DFT results

Task: estimate the LDA result for Sn₅S₄Se [I4/mmm].
Answer: cell volume V 473.2 Å³, number of formula units Z 2 and volume per atom 23.66 Å³

Q: What does rigid-ion Morse (force field) give for calcium zirconate [R3c]?
A: The cell volume (hexagonal axes) is 398.8 Å³ and the number of atoms in the cell is 30.

Q: What does GFN1-xTB (tight binding) give for ordered Sn₀.₂₅Si₀.₂₅Ge₀.₅ [P3m1]?
A: The volume of the unit cell (4 atoms) is 101.3 Å³.

Q: What does PET-OMat-S (machine-learned potential) give for ordered Mg₀.₈Zn₀.₂Te [I4̄m2]?
A: The conventional cell volume (20 atoms) is 670.5 Å³.

Q: What does PBE+D3(BJ) give for rhombohedral arsenic?
A: The cell volume (hexagonal axes) is 125.3 Å³ and the number of atoms in the cell is 6.

Task: estimate the PET-MAD-S 1.6 (machine-learned potential) result for body-centered tetragonal indium.
Answer: cell volume V (2 atoms) 52.03 Å³ and volume per atom 26.01 Å³

Q: What does r²SCAN+rVV10 give for Rb2HgZn2Se4 [C2/m]?
A: The unit cell volume (Z = 2) is 490.1 Å³.

Task: estimate the r²SCANh result for Ba(IO₃)₂·H₂O [C2/c].
Answer: cell volume 715.7 Å³ and number of formula units Z 4

Q: What does GGA-PBEsol give for AuAg [Pmmn]?
A: The conventional cell volume (Z = 2) is 67.09 Å³.

Q: What does LDA give for NiPt2PdSi4 [Pm]?
A: The unit cell volume is 110.9 Å³ and the number of atoms in the cell is 8.

Q: What does HSE give for TlBa₂NbO₆ [Fm3̄m]?
A: The conventional cell volume is 592.8 Å³, the number of formula units Z is 4 and the volume per atom is 14.82 Å³.

Task: estimate the optB88-vdW result for LaAu₂ZnGa [F222] (remark: doubtful: it relaxed to a cell whose proportions differ from the given one's by over 8%).
Answer: volume of the conventional unit cell (Z = 4) 432.7 Å³ and volume per atom 21.64 Å³

Q: What does r²SCAN give for rock-salt lanthanum monosulfide?
A: The unit cell volume is 204.2 Å³, the number of formula units Z is 4 and the volume per atom is 25.52 Å³.

Task: estimate the r²SCAN result for CaMo2B6 [Immm].
Answer: unit cell volume 187.0 Å³, number of formula units Z 2 and volume per atom 10.39 Å³

Q: What does r²SCAN give for BeSiSb₂ [Amm2]?
A: The volume of the unit cell (Z = 8) is 791.3 Å³ and the volume per atom is 24.73 Å³.

Task: estimate the optB88-vdW result for HfAu5 [P-62m].
Answer: unit cell volume 110.3 Å³, number of formula units Z 1 and volume per atom 18.39 Å³